At the r²SCAN+rVV10 level, monoclinic AgAuBa₄I₂ in P2/m shows an absorption of a small sphere in water (400 to 700 nm) of 22 μm²/μm³ and an absorption of a small sphere in water (700 to 1350 nm) of 22 μm²/μm³.
According to r²SCAN, CsCl-type CdLu has a unscreened plasma energy of free electrons of 5.10 eV, a lowest plasmon of 12.85 eV, a plasmonic quality −ε1/ε2 at 633 nm of 0.12, a sunlight absorbed by an opaque piece of 44 %, a daylight through a 10 nm film of 29 % and a mean interband ε2 from 800 to 2500 nm of 13.
At the r²SCAN level, monoclinic NiSbY₄ in P2₁/m shows a net moment of 0.1 μB/atom.
According to HSE, substitutional zirconium on the magnesium site (Zr_Mg) in cubic MgO in Fm3̄m has a zero phonon line (hole capture at charge +1) of 4.89 eV, a relaxation energy (hole capture at charge +1) of 1.25 eV, a mean phonon energy (hole capture at charge +1) of 81 meV, a lower bound on the Huang Rhys factor (hole capture at charge +1) of 15.4, a classical barrier to nonradiative capture (hole capture at charge +1) of 2.64 eV and an emission peak if radiative (hole capture at charge +1) of 3.64 eV.
At the r²SCAN+rVV10 level, monoclinic AsSb₂SeY₄ in P2/m shows a volume of 27 Å³/atom.
According to r²SCAN, melt-quenched amorphous Al₁₄B₁₁N₂₀Ni₅₅ (remark: a learned potential made the glass) has a harmonic heat capacity (500 K) of 0.567 J/(g K) and a harmonic heat capacity (600 K) of 0.582 J/(g K).
According to r²SCAN, monoclinic Ge₅HfRh₁₀ in Pm has an energy of formation of -0.6 eV/atom.
At the r²SCAN shifted to the HSE06 gap level, hexagonal F₂OSeY₂ in P6₃/m shows an onset of direct absorption at 1 per μm of 4.16 eV, a calculated onset above band gap of 0.30 eV, an onset of direct absorption at 10 per μm of 4.31 eV, a direct absorption at 589 nm of 0.00 per μm and an efficiency of an ideal solar cell 0.5 μm thick by direct absorption of 0.0 %.